Simulation summary

DyFeO3 (space group Pnma) by r2SCANh → volumetric mass density 7.96 g/cc, decomposition energy ΔEd (compound minus competing phases) -11 meV/atom [observed: density 7.816 g/cm³ (single crystal, X-ray density, X-ray diffraction)]
RhFeSrP2 (space group I-4m2) by r²SCAN → volumetric mass density 5.65 g/cc
melt-quenched amorphous S53Sb22Se13Ge12 by r2SCAN+rVV10 (remark: a learned potential made the glass) → gravimetric density 3.703 g/cc, Young's modulus (Y) 17.719 GPa, average coordination number 2.537, average bond length 2.401 Å, per-atom formation energy -0.198 eV atom⁻¹
Ti2Fe4O9 (space group Cc) by r2SCAN+U → volumetric mass density 4.92 g/cc
ULi5S5 (space group C2/m) by r²SCAN → volumetric mass density 3.26 g/cc, decomposition energy ΔEd (compound minus competing phases) 29 meV/atom, atomisation energy per atom 4.10 eV atom⁻¹
Cu2BaGe (space group P6_3/mmc) by r²SCAN → volumetric mass density 6.352 g/cc, mean NN distance 2.646 Å, a-axis length 4.257 Å, c-axis length 11.23 Å, ⟨d⟩ from the Cu site to its 6 NNs 2.514 Å
melt-quenched amorphous SiO2–La2O3–MgO–K2O (74.4 mol% SiO2, 12.8 mol% La2O3, 9.3 mol% MgO, 3.5 mol% K2O) by r2SCAN+rVV10 (remark: a learned potential made the glass) → specific mass 3.48 g/cc
AlSiSe (space group R-3m) by rev-vdW-DF2 → volumetric mass density 3.133 g/cc, mean NN distance 2.421 Å, a-axis length 3.821 Å, c-axis length 33.72 Å, ⟨d⟩ from the Se site to its 3 NNs 2.475 Å
Sn2Zn2As3P (space group C2) by r2SCAN+rVV10 → volumetric mass density 5.34 g/cc, decomposition energy ΔEd (compound minus competing phases) 2 meV/atom, atomisation energy per atom 3.13 eV atom⁻¹
HfP2O7 (space group P2_1/c) by r²SCAN → volumetric mass density 3.96 g/cc, decomposition energy ΔEd (compound minus competing phases) -117 meV/atom, atomisation energy per atom 6.19 eV atom⁻¹ [observed: HfP2O7 (Pa-3): density 4.278 g/cm³ (X-ray)]
HfCa4As4 (space group P-3) by r²SCAN → volumetric mass density 4.28 g/cc, decomposition energy ΔEd (compound minus competing phases) 92 meV/atom, atomisation energy per atom 4.18 eV atom⁻¹
ScZr3N4 (space group R-3m) by r²SCAN → volumetric mass density 6.54 g/cc, decomposition energy ΔEd (compound minus competing phases) 14 meV/atom, atomisation energy per atom 7.05 eV atom⁻¹, DOS at EF 0.29 per eV per atom
SrPt2SnSi (space group P4/nmm) by r²SCAN → volumetric mass density 10.1 g/cc
amorphous Al31Si16Te53 oxide by r2SCAN+rVV10 (remark: a learned potential made the glass) → gravimetric density 4.335 g/cc, Young's modulus (Y) 54.632 GPa, cation coordination number (mean) 3.990, average bond length 1.830 Å, per-atom formation energy -1.967 eV atom⁻¹
Cu3GaS4 (space group P-43m) by r²SCAN → volumetric mass density 4.50 g/cc, decomposition energy ΔEd (compound minus competing phases) 1 meV/atom, atomisation energy per atom 3.80 eV atom⁻¹, DOS at EF 0.73 per eV per atom
GaPt4Mg3 (space group P4/mmm) by GGA-PBEsol → volumetric mass density 12.62 g/cc, mean NN distance 2.690 Å, a-axis length 2.927 Å, c-axis length 14.18 Å, mean first-shell distance at the Pt site 2.829 Å
Mg2ZrNb3N6 (space group C2/m) by r²SCAN → volumetric mass density 6.48 g/cc
melt-quenched amorphous ZrO2–La2O3–Ta2O5 (80.2 mol% ZrO2, 15 mol% La2O3, 4.8 mol% Ta2O5) by r2SCAN+rVV10 (remark: a learned potential made the glass) → specific mass 5.96 g/cc
HfPtTeSe6 (space group P2/m) by r2SCAN+rVV10 → volumetric mass density 7.22 g/cc, atomisation energy per atom 4.12 eV atom⁻¹
Mn2GeTaSe6 (space group P-1) by r2SCAN+rVV10 → volumetric mass density 6.06 g/cc, decomposition energy ΔEd (compound minus competing phases) 60 meV/atom, atomisation energy per atom 4.24 eV atom⁻¹
GaCd2LiSeS3 (space group Cm) by GGA-PBEsol → volumetric mass density 4.276 g/cc, mean NN distance 2.388 Å, a-axis length 8.179 Å, b lattice parameter 8.194 Å, c-axis length 6.846 Å, angle between the a and c axes of the conventional cell 126.2 deg
BaGe2NbN5 (space group R3m) by r²SCAN → volumetric mass density 6.13 g/cc, decomposition energy ΔEd (compound minus competing phases) 138 meV/atom, atomisation energy per atom 5.04 eV atom⁻¹
rhombohedral NbKO3 (space group R3m) by r²SCAN → volumetric mass density 4.594 g/cc, a-axis length 5.681 Å, c-axis length 6.985 Å [observed: NbKO3 (orthorhombic, Amm2): density 4.617 g/cm³]
InPd4Sr2Sb3 (space group P-4m2) by r²SCAN → volumetric mass density 7.74 g/cc